First-principles data

compound  symmetry  system  method  remark  result
CuZnIn2  P63/mmc  with the lattice vectors of IrZnIn2  optB88-vdW  -  calculated band gap 0.00 eV
Cs4AsI  R-3m  -  DFT-LDA  -  volume 52.4 Å³/atom
PdAu8Al6  R-3  -  r²SCAN  -  states at Fermi level with spin-orbit coupling 0.29 per eV per atom
V2Si4O11  P-1  at 300 K  r2SCAN+U  -  cubic forces at classical thermal displacements percent of harmonic 14; four phonon percent of heat carrying phonons scattering 11; tunnelling percent of conductivity 18
Y4IrGa12  Im-3m  -  r²SCAN  -  bulk modulus 91 GPa
Pb2HgUO8  Pmmm  -  r²SCAN  -  volume 14.7 Å³/atom
MgBeSe2  I-42d  Br on Se's site  r2SCAN with HSE06 band edges  further charges may be stable  unpaired electrons (charge +1) 0.00; unpaired electrons (charge 0) 1
YCoIrSi2  I-4m2  -  r²SCAN  -  mean Bader charge (Y) 1.76 e; mean Bader charge (Co) -0.33 e; mean Bader charge (Ir) -2.21 e; mean Bader charge (Si) 0.39 e